DFT results

DFT (PBE) predicts that rock-salt CaTe [Fm-3m] has a unit-cell volume of 262.0 Å³ and a number of atoms in the cell of 8. HSE06+D3 predicts that GaS [Fmm2] has a cell volume of 354.2 Å³ and a number of atoms in the cell of 16. DFT (PBE) gives TiGe [P63/mmc] a volume of the conventional unit cell of 87.12 Å³, a number of formula units Z of 2 and a volume per atom of 21.78 Å³. PET-OMat-S (machine-learned potential) predicts that Cd2SeTe [P3m1] has a volume of the conventional unit cell of 132.2 Å³ and a number of formula units Z of 1.